## β-AlGaO₃–β-(Al₀.₁₂₅Ga₀.₈₇₅)₂O₃ heterointerface, strained to β-Ga₂O₃ (001)
a dielectric-dependent hybrid with spin–orbit coupling results
CBO (β-(Al0.125Ga0.875)2O3 relative to β-AlGaO3): -0.720 eV
calculated energy gap of β-AlGaO₃: 6.044 eV
calculated energy gap of β-(Al0.125Ga0.875)2O3: 5.231 eV